Simulation summary

triclinic KAlAs₂O₇ [#2] was studied in DFT-r2SCAN, where its phonon contribution to the entropy (T = 50 K) equals 16 J/(mol K), its phonon contribution to the entropy (T = 100 K) equals 56 J/(mol K), its phonon contribution to the entropy (T = 200 K) equals 138 J/(mol K), its phonon contribution to the entropy (T = 298 K) equals 208 J/(mol K), its phonon contribution to the entropy (T = 600 K) equals 364 J/(mol K) and its phonon contribution to the entropy (T = 1000 K) equals 494 J/(mol K).

Within r2SCAN, harmonic, orthorhombic BaZnH₄ [#62] is found to have a band-edge frequency ratio f_upper/f_lower of the first phononic bandgap calculated with r2SCAN (1 if no gap exists) of 2.46, a phonon zero-point energy computed with the r2SCAN functional of 123.3 meV/atom and a r²SCAN-calculated S_vib at 298 K of 106.2 J/(mol K).

monoclinic CaC₂-II was studied in DFT-r2SCAN, where its lowest q = 0 optical phonon frequency ν_opt (minus sign if imaginary) equals 94.10 cm⁻¹, its mean linear expansion coefficient α at 300 K equals 15.87 ×10⁻⁶ K⁻¹, its average Grüneisen parameter at 300 K equals 1.279, its CP(T = 300 K) equals 60.66 J/(mol K) and its standard entropy at 298.15 K equals 68.04 J/(mol K). When CaC2 (C11, I4/mmm) is measured, the heat capacity is 62.7 J/(mol K) (298 K). When CaC2 (I4/mmm) is measured, the standard entropy is 69.96 J/(mol K) (298 K). When CaC2 (cubic, Fm-3m) is measured, the linear thermal expansion coefficient is 10.1 10⁻⁶/K.

amorphous SnO₂-Ga₂O₃ (32.5 mol% Ga₂O₃, balance SnO₂) was studied in r2SCAN+rVV10 (remark: a learned potential made the glass), where its vibrational contribution to the entropy at 300 K equals 2.31 k_B per atom and its ZPVE equals 70.2 meV/atom.

KNiF5 [P212121] was studied in r2SCAN, harmonic, at constant volume, where its harmonic heat capacity CV at 298 K (r2SCAN) equals 140.7 J/(mol K).

Within DFT-r2SCAN, rhombohedral SrAu₆Ge [#166] is found to have an E_hull of 81 meV/atom, an atomisation energy per atom of 3.56 eV/atom, a DOS at EF of 0.35 per eV per atom, an unrenormalized Sommerfeld coefficient γ0 of 6.56 mJ/(mol K²), a crystal density of 12.63 g/cm^3 and an energy of formation including the spin-orbit interaction of -0.280 eV/atom.

B2 TiRu [Pm-3m] (+6.75% shear strain between [110] and [001]) was studied in PBEsol+DMFT, where its Sommerfeld coefficient γ equals 1.310 mJ/(mol K²).

Within PBEsol+DMFT, trigonal Mo₂CrRuN₄ [#164] is found to have a Sommerfeld coefficient γ of 23.304 mJ/(mol K²).

orthorhombic Nb₆W₅Fe [#71] was studied in DFT-r2SCAN, where its E_hull equals 60 meV/atom, its atomisation energy per atom equals 6.92 eV/atom, its DOS at EF equals 0.53 per eV per atom, its unrenormalized Sommerfeld coefficient γ0 equals 15.1 mJ/(mol K²), its crystal density equals 12.83 g/cm^3 and its energy of formation including the spin-orbit interaction equals 0.017 eV/atom.

Within DFT-r2SCAN, monoclinic ordered CdSiAs₀.₅P₁.₅ [#5] is found to have a phonon contribution to the entropy (T = 50 K) of 14.0 J/(mol K), a phonon contribution to the entropy (T = 100 K) of 37.6 J/(mol K), a phonon contribution to the entropy (T = 200 K) of 79.6 J/(mol K), a phonon contribution to the entropy (T = 298 K) of 112.0 J/(mol K), a phonon contribution to the entropy (T = 600 K) of 176.4 J/(mol K) and a phonon contribution to the entropy (T = 1000 K) of 226.4 J/(mol K).

Within r2SCAN+U, double perovskite Ca₂FeOsO₆ is found to have a phonon contribution to the entropy (T = 50 K) of 9 J/(mol K), a phonon contribution to the entropy (T = 100 K) of 42 J/(mol K), a phonon contribution to the entropy (T = 200 K) of 124 J/(mol K), a phonon contribution to the entropy (T = 298 K) of 195 J/(mol K), a phonon contribution to the entropy (T = 600 K) of 347 J/(mol K) and a phonon contribution to the entropy (T = 1000 K) of 469 J/(mol K).

Within DFT-r2SCAN, tetragonal CoGa₃ [#136] is found to have a molar heat capacity at constant volume at 50 K of 32.4 J/(mol K), a molar heat capacity at constant volume at 100 K of 63.6 J/(mol K), a molar heat capacity at constant volume at 200 K of 87.2 J/(mol K), a molar heat capacity at constant volume at 298 K of 93.6 J/(mol K), a molar heat capacity at constant volume at 600 K of 98.0 J/(mol K) and a molar heat capacity at constant volume at 1000 K of 99.2 J/(mol K).

hexagonal NiZn₅ [#189] was studied in DFT-r2SCAN, where its E_hull equals 58 meV/atom, its atomisation energy per atom equals 2.12 eV/atom, its DOS at EF equals 0.30 per eV per atom, its unrenormalized Sommerfeld coefficient γ0 equals 4.32 mJ/(mol K²) and its crystal density equals 8.19 g/cm^3.

Within PBEsol+DMFT, a (11-20)-oriented film of TiAgIn (about 9 Å thick, with magnesium in place of the outermost silver) is found to have a Sommerfeld coefficient γ of 12.861 mJ/(mol K²).

tetragonal ordered Ba₀.₅Sr₂.₅Mg₂ [#123] was studied in DFT-r2SCAN, where its E_hull equals 40 meV/atom, its atomisation energy per atom equals 1.82 eV/atom, its DOS at EF equals 0.82 per eV per atom, its unrenormalized Sommerfeld coefficient γ0 equals 9.65 mJ/(mol K²) and its crystal density equals 2.66 g/cm^3.

orthorhombic Ga₆PAs₄Sb [#25] was studied in PET-OMAD-S (machine-learned potential), where its lowest q = 0 optical phonon frequency ν_opt (minus sign if imaginary) equals 46.83 cm⁻¹, its mean linear expansion coefficient α at 300 K equals 5.255 ×10⁻⁶ K⁻¹, its average Grüneisen parameter at 300 K equals 0.593, its CP(T = 300 K) equals 279.5 J/(mol K) and its standard entropy at 298.15 K equals 412.9 J/(mol K).

Within DFT-r2SCAN, tetragonal CaLaRu₂Si₂ [#99] is found to have an E_hull of 1 meV/atom, an atomisation energy per atom of 5.44 eV/atom, a DOS at EF of 0.58 per eV per atom, an unrenormalized Sommerfeld coefficient γ0 of 8.16 mJ/(mol K²) and a crystal density of 5.83 g/cm^3.

hexagonal RuB [#187] was studied in PBEsol+DMFT, where its Sommerfeld coefficient γ equals 1.378 mJ/(mol K²).

monoclinic V₄CrAl [#12] was studied in DFT-r2SCAN, where its E_hull equals 107 meV/atom, its atomisation energy per atom equals 4.37 eV/atom, its DOS at EF equals 0.72 per eV per atom, its unrenormalized Sommerfeld coefficient γ0 equals 10.20 mJ/(mol K²) and its crystal density equals 5.74 g/cm^3.

Within DFT-r2SCAN, monoclinic Sc₄Nb₂Ga₃N₃ [#15] is found to have an E_hull of 123 meV/atom, an atomisation energy per atom of 5.56 eV/atom, a DOS at EF of 0.23 per eV per atom, an unrenormalized Sommerfeld coefficient γ0 of 6.5 mJ/(mol K²) and a crystal density of 5.66 g/cm^3.

Within DFT-r2SCAN, AcGaIO6 [P312] is found to have an E_hull of 78 meV/atom, an atomisation energy per atom of 4.49 eV/atom, a DOS at EF of 0.07 per eV per atom, an unrenormalized Sommerfeld coefficient γ0 of 1.62 mJ/(mol K²), a crystal density of 6.63 g/cm^3 and an energy of formation including the spin-orbit interaction of -1.738 eV/atom.

La2MgRh2 [Immm] was studied in DFT-r2SCAN, where its E_hull equals 57 meV/atom, its atomisation energy per atom equals 4.73 eV/atom, its DOS at EF equals 0.73 per eV per atom, its unrenormalized Sommerfeld coefficient γ0 equals 8.60 mJ/(mol K²) and its crystal density equals 7.30 g/cm^3.

Within PET-OMAD-S (machine-learned potential), fluorite CdF2 [Fm-3m] is found to have a mean linear expansion coefficient α at 300 K of 17.92 ×10⁻⁶ K⁻¹, an average Grüneisen parameter at 300 K of 1.998, a CP(T = 300 K) of 69.69 J/(mol K) and a standard entropy at 298.15 K of 84.75 J/(mol K). Measurements on it find a linear thermal expansion coefficient of 22 10⁻⁶/K (fluorite, single crystal, 295 K), a Grüneisen parameter of 2.446 (fluorite, 295 K), a heat capacity of 66.99 J/(mol K) (fluorite, 295 K) and a standard entropy of 77.4 J/(mol K) (single crystal, 298 K).

Within DFT-r2SCAN, triclinic AgZn₂WO₆ [#1] is found to have a phonon contribution to the entropy (T = 50 K) of 24 J/(mol K), a phonon contribution to the entropy (T = 100 K) of 71 J/(mol K), a phonon contribution to the entropy (T = 200 K) of 159 J/(mol K), a phonon contribution to the entropy (T = 298 K) of 231 J/(mol K), a phonon contribution to the entropy (T = 600 K) of 382 J/(mol K) and a phonon contribution to the entropy (T = 1000 K) of 504 J/(mol K).

Sr2Cu4Al5 [Fmmm] was studied in DFT-r2SCAN, where its E_hull equals 91 meV/atom, its atomisation energy per atom equals 3.62 eV/atom, its DOS at EF equals 0.35 per eV per atom, its unrenormalized Sommerfeld coefficient γ0 equals 9.1 mJ/(mol K²) and its crystal density equals 4.48 g/cm^3.

triclinic Y₄FeGa [#2] was studied in DFT-r2SCAN, where its E_hull equals 110 meV/atom, its atomisation energy per atom equals 4.16 eV/atom, its DOS at EF equals 0.67 per eV per atom, its unrenormalized Sommerfeld coefficient γ0 equals 9.54 mJ/(mol K²) and its crystal density equals 5.06 g/cm^3.

orthorhombic SrCaSc₂O₅ [#63] was studied in PET-MAD, harmonic, at constant volume, on a structure that the potential relaxed and DFT didn't, where its harmonic vibrational heat capacity at T = 298 K using a machine-learning force field (MLFF) equals 180.9 J/(mol K).

Within DFT-r2SCAN, hexagonal Nb₅Ge₃B [#193] is found to have a molar heat capacity at constant volume at 50 K of 37.8 J/(mol K), a molar heat capacity at constant volume at 100 K of 113.4 J/(mol K), a molar heat capacity at constant volume at 200 K of 178.2 J/(mol K), a molar heat capacity at constant volume at 298 K of 199.8 J/(mol K), a molar heat capacity at constant volume at 600 K of 217.8 J/(mol K) and a molar heat capacity at constant volume at 1000 K of 222.3 J/(mol K).

cubic Ca₄CuIn₁₂ [#229] was studied in DFT-r2SCAN, where its E_hull equals 54 meV/atom, its atomisation energy per atom equals 2.79 eV/atom, its DOS at EF equals 0.44 per eV per atom, its unrenormalized Sommerfeld coefficient γ0 equals 17.7 mJ/(mol K²) and its crystal density equals 6.26 g/cm^3.

Within DFT-r2SCAN, orthorhombic HfVB₄ [#71] is found to have an E_hull of 77 meV/atom, an atomisation energy per atom of 6.81 eV/atom, a DOS at EF of 0.26 per eV per atom, an unrenormalized Sommerfeld coefficient γ0 of 3.72 mJ/(mol K²), a crystal density of 8.42 g/cm^3 and an energy of formation including the spin-orbit interaction of -0.846 eV/atom.

orthorhombic HfNbN₂ [#57] was studied in DFT-r2SCAN, where its E_hull equals 57 meV/atom, its atomisation energy per atom equals 7.16 eV/atom, its DOS at EF equals 0.29 per eV per atom, its unrenormalized Sommerfeld coefficient γ0 equals 2.68 mJ/(mol K²), its crystal density equals 11.17 g/cm^3 and its energy of formation including the spin-orbit interaction equals -1.569 eV/atom.

tetragonal VAlAsO [#129] was studied in DFT-r2SCAN, where its E_hull equals 578 meV/atom, its atomisation energy per atom equals 4.65 eV/atom, its DOS at EF equals 0.38 per eV per atom, its unrenormalized Sommerfeld coefficient γ0 equals 3.60 mJ/(mol K²) and its crystal density equals 5.16 g/cm^3.